First-principles data

r2SCAN+rVV10 predicts that Si:H glass (43 at.% H, mass density 1.873 g cm⁻³) (remark: a learned potential made the glass) has a harmonic heat capacity (100 K) of 0.342 J/(g K), a harmonic heat capacity (150 K) of 0.527 J/(g K), a harmonic heat capacity (200 K) of 0.690 J/(g K), a harmonic heat capacity (250 K) of 0.820 J/(g K), a harmonic heat capacity (300 K) of 0.919 J/(g K) and a harmonic heat capacity (400 K) of 1.06 J/(g K).

r2SCAN+rVV10 predicts that Si31Ba8.9Y2.5O23N34.5 glass (remark: a learned potential made the glass) has a harmonic heat capacity (500 K) of 0.636 J/(g K) and a harmonic heat capacity (600 K) of 0.673 J/(g K).

r2SCAN+rVV10 gives amorphous Al68Si32 oxynitride with 31% N (remark: a learned potential made the glass) a harmonic heat capacity (100 K) of 0.207 J/(g K), a harmonic heat capacity (150 K) of 0.374 J/(g K), a harmonic heat capacity (200 K) of 0.524 J/(g K), a harmonic heat capacity (250 K) of 0.651 J/(g K), a harmonic heat capacity (300 K) of 0.754 J/(g K) and a harmonic heat capacity (400 K) of 0.902 J/(g K).

r2SCAN gives non-crystalline Mg-Zn-Ag (27 at.% Zn and 3 at.% Ag, balance Mg) (remark: a learned potential made the glass) a harmonic heat capacity (500 K) of 0.644 J/(g K) and a harmonic heat capacity (600 K) of 0.648 J/(g K).

r2SCAN+rVV10 gives hafnium zirconium yttrium oxide glass (Hf0.44Zr0.38Y0.18O1.91) (remark: a learned potential made the glass) a harmonic heat capacity (100 K) of 0.142 J/(g K), a harmonic heat capacity (150 K) of 0.217 J/(g K), a harmonic heat capacity (200 K) of 0.275 J/(g K), a harmonic heat capacity (250 K) of 0.317 J/(g K), a harmonic heat capacity (300 K) of 0.348 J/(g K) and a harmonic heat capacity (400 K) of 0.387 J/(g K).

r2SCAN+rVV10 gives amorphous As37Se34Te29 (remark: a learned potential made the glass) a harmonic heat capacity (100 K) of 0.203 J/(g K), a harmonic heat capacity (150 K) of 0.235 J/(g K), a harmonic heat capacity (200 K) of 0.249 J/(g K), a harmonic heat capacity (250 K) of 0.257 J/(g K), a harmonic heat capacity (300 K) of 0.262 J/(g K) and a harmonic heat capacity (400 K) of 0.266 J/(g K).

r2SCAN+rVV10 gives indium hafnium zinc tin oxide glass (In0.5Hf0.24Zn0.14Sn0.12O1.61) (remark: a learned potential made the glass) a harmonic heat capacity (100 K) of 0.155 J/(g K), a harmonic heat capacity (150 K) of 0.224 J/(g K), a harmonic heat capacity (200 K) of 0.276 J/(g K), a harmonic heat capacity (250 K) of 0.314 J/(g K), a harmonic heat capacity (300 K) of 0.342 J/(g K) and a harmonic heat capacity (400 K) of 0.376 J/(g K).

r2SCAN+rVV10 predicts that silicon aluminum oxide glass (Si0.56Al0.44O1.78) (remark: a learned potential made the glass) has a harmonic heat capacity (500 K) of 0.988 J/(g K) and a harmonic heat capacity (600 K) of 1.05 J/(g K).